{"formula": "Ni₂Ir", "sg": "No. 63", "xc": "DFT (r2SCAN)", "volume-normalized absorption cross section of a small nanosphere in water (400–700 nm) [μm²/μm³]": 9.6, "volume-normalized absorption cross section of a small nanosphere in water (700–1350 nm) [μm²/μm³]": 2.5}
{"formula": "Cd₂SiGePSbAs₂", "sg": "No. 1", "xc": "DFT (r2SCAN)", "average volume per atom [Å3/atom]": 25.3}
{"formula": "Nb₃Ru₄Ga", "sg": "No. 166", "xc": "DFT (PBEsol)", "B0 [GPa]": 253}
{"formula": "CaPd4Zn2In", "sg": "R-3m", "xc": "DFT (r2SCAN)", "Ca 3d partial density of states at the Fermi level per eV per Ca atom": 0.33, "Pd 4d partial density of states at the Fermi level per eV per Pd atom": 0.25, "Zn 3d partial density of states at the Fermi level per eV per Zn atom": 0.006, "In 5s partial density of states at the Fermi level per eV per In atom": 0.055, "In 5p partial density of states at the Fermi level per eV per In atom": 0.72}
{"formula": "Bi₄Ge₃O₁₂(100) deposited on SrO₂(001)", "xc": "r2SCAN+rVV10", "W_sep [J m-2]": 0.36, "shortest interfacial contact distance [angstrom]": 2.53}
{"formula": "V3Te4", "sg": "C2/m", "case": "Te migration by the vacancy mechanism, path: the easiest", "xc": "r2SCAN on a learned potential's paths", "barrier height for migration [eV]": 1.22}
{"formula": "a-SiTaAlON (18.4 at.% Si, 11.6 at.% Ta, 6.1 at.% Al, 41.5 at.% O and 22.3 at.% N)", "xc": "hybrid DFT (HSE06)", "remark": "a learned potential made the glass", "calculated band gap including tail states [eV]": 3.209}
{"formula": "amorphous aluminum zirconium tantalum niobium oxide (Zr/(Al+Zr+Ta+Nb) = 0.24, Ta/(Al+Zr+Ta+Nb) = 0.21, Nb/(Al+Zr+Ta+Nb) = 0.17)", "xc": "r2SCAN+rVV10", "remark": "a learned potential made the glass", "mass density ρm [g/cc]": 5.38}